First-principles data

compound & symmetry & functional & remark & total magnetization [μB per formula unit] \\
\hline
GdCoC$_{2}$ & Cc & LDA+U & another spin order may be lower & 7.05 \\
MgMnO$_{4}$ & Cmcm & r2SCAN+U & - & 1.00 \\
LiRh6In5 & C2/m & r2SCAN & - & 0.00 \\
VNBr$_{2}$ & C2/m & HSE06+D3 & - & 0.00 \\